Within PET-OMat-S (machine-learned potential), Hf3Ti3CoSb2 [P-62m] is found to have a cell volume V (9 atoms) of 173.1 Å³. Within PBE+D3, In<sub>2</sub>PAs [P3m1] is found to have a cell volume V of 110.6 Å³ and a number of formula units Z of 1. Na<sub>4</sub>Np<sub>3</sub>ZrS<sub>8</sub> [R-3m] was studied in r2SCAN, where its cell volume V (hexagonal axes, 48 atoms) equals 1101 Å³ and its volume per atom equals 22.93 Å³. Within r2SCAN, Ba2InO3Br [P4/nmm] is found to have a cell volume V of 283.5 Å³ and a number of atoms in the cell of 14. Within r2SCAN, RbYTiO4 [I4mm] is found to have a cell volume V of 222.4 Å³ and a number of formula units Z of 2. Co<sub>3</sub>Si<sub>5</sub> [P-6m2] was studied in r2SCAN, where its cell volume V equals 102.2 Å³, its number of atoms in the cell equals 8 and its volume per atom equals 12.77 Å³. Within PBE, PdNiGe [P4/nmm] is found to have a cell volume V of 83.31 Å³, a number of formula units Z of 2 and a volume per atom of 13.89 Å³. Within HSE06+D3, C4H5O2N3 [P1] is found to have a cell volume V (Z = 1) of 128.4 Å³. Zr<sub>3</sub>TiN<sub>2</sub> [Amm2] was studied in PBEsol, where its cell volume V equals 177.5 Å³, its number of atoms in the cell equals 12 and its volume per atom equals 14.79 Å³. YGa<sub>4</sub>N<sub>5</sub> [Immm] was studied in MACE-MPA-0+D3(BJ) (machine-learned potential), where its cell volume V equals 212.5 Å³ and its number of formula units Z equals 2. Within PBEsol, Sr<sub>4</sub>Pd<sub>8</sub>In<sub>3</sub>Ga [Fmm2] is found to have a cell volume V of 1453 Å³ and a number of formula units Z of 4. Within EAM (force field), PtAu3 [C2/m] is found to have a cell volume V (8 atoms) of 139.5 Å³. Within r²SCAN+rVV10, K<sub>3</sub>Tm<sub>2</sub>SbTe<sub>6</sub> [C2/m] is found to have a cell volume V (24 atoms) of 826.1 Å³. Within r2SCAN, Y3CuAl3 [C2/m] is found to have a cell volume V (Z = 4) of 638.4 Å³. Within PBEsol, Re<sub>2</sub>GaC [P6<sub>3</sub>/mmc] is found to have a cell volume V (8 atoms) of 98.78 Å³. SnGeS3 [P21/c] was studied in r²SCAN+rVV10, where its cell volume V equals 490.0 Å³ and its number of atoms in the cell equals 20.